Simulation summary

Within r2SCAN, the (10-17) surface plane of rhombohedral Ta2C [R-3m, #166] is found to have a surface energy per unit area of 2.8 J/m².
Within r2SCAN, K2Tl2ZnF6 [C2/m] is found to have a conduction-band density-of-states effective mass of 1.5 m0, an effective DOS N_c (T = 300 K) of 4.8e+19 cm⁻³, an energy of the next conduction band above the lowest one of 0.63 eV, a hole effective mass of 2.5 m0, an effective hole mass for density of states calculations of 4.8 m0 and an effective valence band density of states (300 K) of 2.6e+20 cm⁻³.
Within r2SCAN+rVV10, (N2H6)(BF4)2 [P-1] is found to have an effective mass of holes in a direction inclined at 7° to [011] of 6.9 m0 and an effective mass of holes in a direction inclined at 25° to [1−11] of 28 m0.
Within HSE06, monoclinic C11H21NO7 [P2_1, #4] is found to have a calculated energy band gap of 5.4 eV.
triclinic ZnGaAlTe2Se2 [P1, #1] was studied in r2SCAN+rVV10, where its electron effective mass equals 0.49 m0.
VCoAs [P-62m] was studied in r2SCAN, where its net magnetic moment μ equals 0.0 Bohr magnetons per atom.
Within r2SCAN+rVV10, triclinic ZnIn2SeS3 [P1, #1] (at a temperature of 600 K) is found to have a median phonon MFP for thermal transport of 47 nm, a median group velocity of heat-carrying phonons of 2.2 km s⁻¹ and a κ-weighted median phonon relaxation time of 20 ps.
Within r2SCAN, tetragonal La2CuAgAs2O2 [P-4m2, #115] is found to have a ratio of absorption cross-section to particle volume for a small sphere suspended in water at wavelengths of 400 to 700 nm of 4.9 μm²/μm³ and a ratio of absorption cross-section to particle volume for a small sphere suspended in water at wavelengths of 700 to 1350 nm of 15 μm²/μm³.
Within r2SCAN, cubic MgRhPtAl [F-43m, #216] is found to have a Drude plasma energy ħΩ_p of 5.56 eV, a v_F,rms of 6.05 ×10⁵ m/s and a ρλ of 13.1 ×10⁻¹⁶ Ω m².
orthorhombic Cs2CrSe3 [Cmcm, #63] was studied in r2SCAN+rVV10, where its magnetization equals 0.12 T and its spin polarization at E_F equals 100 %.
Hole carriers in tetragonal Be2GeSiN4 [I-4, #82] was studied in HSE06 + SOC, where its maximum S²σ/τ at 300 K equals 27 ×10¹⁰ W/(m K² s), its maximum S²σ/τ at 600 K equals 74 ×10¹⁰ W/(m K² s) and its maximum S²σ/τ at 900 K equals 120 ×10¹⁰ W/(m K² s).
SrZrO3/LaScO3 on KTaO3(001) was studied in a dielectric-dependent hybrid + SOC, where its valence band offset E_v(first layer) − E_v(second layer) equals -0.558 eV, its calculated E_g(first layer) equals 5.897 eV and its calculated E_g(second layer) equals 6.200 eV.
InAl3BAs5 [Cm] was studied in r2SCAN, where its formation energy equals -0.4 eV atom⁻¹.
Within PET-MAD-S 1.6 (machine-learned potential), rhombohedral ordered Hf0.5Ti0.5Ge [R-3m, #166] is found to have a C44 of 106.0 GPa, an isotropic Poisson ratio (VRH) of 0.284, a speed of sound (longitudinal, polycrystalline) of 4.800 km s⁻¹, an aggregate shear-wave velocity V_S of 2.638 km s⁻¹ and a Debye temperature (elastic) of 332.5 K.
K2SnTeO6 [R3] was studied in r2SCAN, where its mean atomic volume equals 16 Å^3/atom.
Within r2SCAN, LaPtIn3 [I4mm] is found to have a principal component of the electric field gradient at the lanthanum site of 10.3 ×10²¹ V/m², a lanthanum electric field gradient (EFG) asymmetry parameter of 0.00, an absolute value of the nuclear quadrupole coupling constant of lanthanum of 51.1 MHz and a highest-frequency La NQR line of 10.9 MHz.